formula; space group; method; average interband ε₂ between 800 and 2500 nm
RhIr2Cu; C2/m; DFT-r2SCAN; 101
Na2Ag3Cd; R-3m; DFT-r2SCAN; 65
LaPtSn2; Immm; DFT-r2SCAN; 22
Pd5AgAs; P4/mmm; DFT-r2SCAN; 52